Computed values

TiHfAlKO6 (F-43m) / TASK / average DOS within approximately ±0.2 eV of the Fermi level 0.259 states/eV per atom
YSr3O4 (C2/m) / r²SCAN+rVV10 / minimum principal-axis plasma energy ħω_p,min 3.70 eV / intermediate-to-maximum principal plasma frequency ratio 0.93 / fraction of incident solar radiation absorbed by a flat surface 41 % / light transmittance τv of a layer of thickness 10 nm under daylight illumination 97 % / localised surface plasmon Q factor (−ε1/ε2) for 633 nm light 2.38 / R at 633 nm 67 %
Cr2MnZnO6 (R3) / r²SCAN+U (remark: without LO-TO splitting) / ω_max(Γ) 650 cm^-1
TiMg4N4 (P-1), Mg-on-Ti antisite defect / HSE06 / (0/-1) CTL above the VBM 1.00 eV / (0/-1) CTL below the CBM 1.79 eV / (-1/-2) CTL above the VBM 1.59 eV / (-1/-2) CTL below the CBM 1.20 eV
In4N2PBi (P3m1) / PBEsol / average DOS within approximately ±0.2 eV of the Fermi level 0.233 states/eV per atom
Pt2Sc7S2 (Imm2) / r²SCAN / cohesive energy Ec including the spin-orbit interaction 5.33 eV/atom
In2ZnIr2 (C2/c) / r²SCAN / imaginary part of the interband dielectric function at 0.5 eV 59 / imaginary part of the interband dielectric function at 0.75 eV 44 / imaginary part of the interband dielectric function at 1 eV 34 / imaginary part of the interband dielectric function at 1.25 eV 28 / imaginary part of the interband dielectric function at 1.5 eV 25 / imaginary part of the interband dielectric function at 2 eV 19
ordered MgS0.25Se0.25Te0.5 (Amm2) / r²SCAN / formation enthalpy -1.27 eV/atom